{"compound": "FeSi3P5", "space_group": "No. 1", "method": "r2SCAN+rVV10", "ΔHf [eV/atom]": -0.23}
{"compound": "C3H3BrN2O3", "space_group": "No. 11", "method": "MACE-MPA-0+D3(BJ) (machine-learned potential)", "lowest optical phonon frequency at Γ (imaginary shown as negative) [cm^-1]": -32.93}